DFT results

## Al<sub>2</sub>Fe<sub>3</sub>Mn (Cmmm), at 8 GPa
DFT-LDA results
DOS near E<sub>F</sub> (about ±0.2 eV): 1.001 states/eV per atom
spin polarization around the Fermi energy: 39.59 %
highest spin moment of any atom: 1.310 μB

## ZnRh<sub>2</sub>Fe (P4/mmm)
r²SCAN+rVV10 results
DOS near E<sub>F</sub> (about ±0.2 eV): 0.263 states/eV per atom
⟨v<sub>F</sub>⟩: 6.246 10⁵ m/s
spin polarization around the Fermi energy: 15.49 %
highest spin moment of any atom: 3.378 μB

## Hf3TiPt6 (Amm2), +1% biaxial strain in the (001) plane, other dimensions held
mBEEF results
DOS near E<sub>F</sub> (about ±0.2 eV): 0.479 states/eV per atom

## Co<sub>2</sub>Fe<sub>2</sub>Mn<sub>3</sub> (Fmmm)
r2SCAN meta-GGA results
DOS near E<sub>F</sub> (about ±0.2 eV): 0.625 states/eV per atom
spin polarization around the Fermi energy: -52.42 %
highest spin moment of any atom: 3.672 μB

## GaZnHfSc (P4mm)
rev-vdW-DF2 results
DOS near E<sub>F</sub> (about ±0.2 eV): 0.371 states/eV per atom
⟨v<sub>F</sub>⟩: 2.766 10⁵ m/s

## PbGe<sub>3</sub> (P-4m2), on the lattice of SnGe3
r2SCAN meta-GGA results
DOS near E<sub>F</sub> (about ±0.2 eV): 0.057 states/eV per atom

## YSr<sub>2</sub> (R-3m)
HISS results
DOS near E<sub>F</sub> (about ±0.2 eV): 1.668 states/eV per atom
⟨v<sub>F</sub>⟩: 2.330 10⁵ m/s

## Co<sub>6</sub>WTa (I4mm)
r2SCAN meta-GGA results
DOS near E<sub>F</sub> (about ±0.2 eV): 0.875 states/eV per atom

## Mo<sub>5</sub>Ta<sub>3</sub> (R32)
HSE06 hybrid DFT results
DOS near E<sub>F</sub> (about ±0.2 eV): 0.615 states/eV per atom

## W<sub>2</sub>HfSi<sub>2</sub>C<sub>5</sub> (R3m)
DFT (PBEsol) results
remark: doubtful: the average over energy may be far from the value at the Fermi level itself, and can even change the other way
DOS near E<sub>F</sub> (about ±0.2 eV): 0.338 states/eV per atom

## ThAsS (P4/nmm)
HSE06 hybrid DFT results
DOS near E<sub>F</sub> (about ±0.2 eV): 0.266 states/eV per atom

## WNbHfC<sub>3</sub> (P3m1), (11-20)-oriented surface, 7.9 Å film
HSE06 hybrid DFT results
DOS near E<sub>F</sub> (about ±0.2 eV): 0.211 states/eV per atom

## CuNi<sub>2</sub> (C2/c), (100)-oriented surface, 9.5 Å film
DFT (PBEsol) results
DOS near E<sub>F</sub> (about ±0.2 eV): 1.637 states/eV per atom
spin polarization around the Fermi energy: -75.57 %
highest spin moment of any atom: 0.589 μB

## AlCuZnHf (F-43m)
MS0 results
remark: doubtful
DOS near E<sub>F</sub> (about ±0.2 eV): 0.275 states/eV per atom
⟨v<sub>F</sub>⟩: 5.503 10⁵ m/s

## AlPt (C2/m)
r²SCAN+rVV10 results
DOS near E<sub>F</sub> (about ±0.2 eV): 0.173 states/eV per atom
⟨v<sub>F</sub>⟩: 8.109 10⁵ m/s
isotropically averaged Drude plasma energy: 4.963 eV
ρ<sub>0λ</sub> averaged over transport directions: 18.99 10⁻¹⁶ Ω m²
total-energy difference E − E_P213: 76.03 meV atom⁻¹

## Ti2ZrN3 (I4/mmm)
SOGGA results
DOS near E<sub>F</sub> (about ±0.2 eV): 0.370 states/eV per atom

## TiVCr2N4 (Pmmm)
LAK results
DOS near E<sub>F</sub> (about ±0.2 eV): 0.469 states/eV per atom
spin polarization around the Fermi energy: 4.16 %
highest spin moment of any atom: 2.720 μB

## Cu<sub>2</sub>Au<sub>8</sub>Mn, (110) thin film, about 8 Å thick (on the ordered crystal's own axes), with Hg for the outermost Au
WC results
DOS near E<sub>F</sub> (about ±0.2 eV): 0.362 states/eV per atom
highest spin moment of any atom: 4.117 μB

## Ga<sub>4</sub>BN<sub>4</sub>As (R3m), at 2 GPa
rev-vdW-DF2 results
DOS near E<sub>F</sub> (about ±0.2 eV): 0.136 states/eV per atom

## NbTiCrN<sub>3</sub> (I4mm)
DFT (PBEsol) results
remark: not the ground state
DOS near E<sub>F</sub> (about ±0.2 eV): 0.468 states/eV per atom
spin polarization around the Fermi energy: 1.38 %
highest spin moment of any atom: 2.140 μB
spin-orbit-induced magnetic anisotropy energy (positive for an easy axis): 0.008 meV atom⁻¹
MAE per unit volume (positive for easy-axis anisotropy): 0.143 MJ/m³
orbital moment of the most magnetic element: -0.031 μB

## Cu<sub>4</sub>V<sub>3</sub> (P6/mmm)
vdW-DF-cx results
DOS near E<sub>F</sub> (about ±0.2 eV): 0.679 states/eV per atom

## InFe<sub>6</sub>Ta (P4/mmm)
DFT (PBEsol) results
DOS near E<sub>F</sub> (about ±0.2 eV): 0.759 states/eV per atom
spin polarization around the Fermi energy: -66.10 %
highest spin moment of any atom: 2.144 μB
spin-orbit-induced magnetic anisotropy energy (positive for an easy axis): 0.065 meV atom⁻¹
MAE per unit volume (positive for easy-axis anisotropy): 0.824 MJ/m³
orbital moment of the most magnetic element: 0.082 μB

## Zn<sub>2</sub>Au<sub>3</sub>AgMg<sub>2</sub>Ca<sub>2</sub> (C2), on the lattice of Sr2Mg2AgAu3Zn2
DFT (PBEsol) results
DOS near E<sub>F</sub> (about ±0.2 eV): 0.419 states/eV per atom

## PbYb (P4/mmm), (101)-oriented surface, 11.0 Å film
MS-PBEl results
DOS near E<sub>F</sub> (about ±0.2 eV): 0.494 states/eV per atom